[r²SCAN] Ba3CaSn2RuO10 (P-1, triclinic): volume of the conventional unit cell = 483.5 Å³, number of formula units Z = 2
[r²SCAN] Ca4LuO(BO3)3 (Cm): volume of the conventional unit cell (Z = 2) = 439.2 Å³
[r²SCAN] BiRuO4 (P21, monoclinic): volume of the conventional unit cell = 304.6 Å³, number of formula units Z = 4
[r2SCAN+rVV10] CaSc2Se4 (Fd-3m, cubic): volume of the conventional unit cell (Z = 8) = 1517 Å³
[r²SCAN] YSc5SiSe3S2 (Cm, monoclinic): volume of the conventional unit cell (24 atoms) = 486.9 Å³
[PBEsol] SrBiFeSnO6 (R3) (remark: not the ground state): volume of the conventional unit cell (hexagonal axes, 30 atoms) = 385.3 Å³
[r²SCAN] Pb5ZnS5Te (Cm, monoclinic): volume of the conventional unit cell (Z = 2) = 670.5 Å³
[HSE06] CsTlTiCl5Br (Imm2, orthorhombic): volume of the conventional unit cell (Z = 2) = 568.9 Å³
[HISS] MgAg2In (Fm-3m, cubic): volume of the conventional unit cell (16 atoms) = 302.9 Å³
[TM] Y3AsTe2 (P-3m1, trigonal): volume of the conventional unit cell (6 atoms) = 162.2 Å³, volume per atom = 27.03 Å³
[r²SCAN] Mg3SiS4Br2 (P-1): volume of the conventional unit cell = 435.2 Å³, number of formula units Z = 2, volume per atom = 21.76 Å³
[r2SCAN+rVV10] anti-Ruddlesden–Popper Ca4As2O: volume of the conventional unit cell (14 atoms) = 312.6 Å³, volume per atom = 22.33 Å³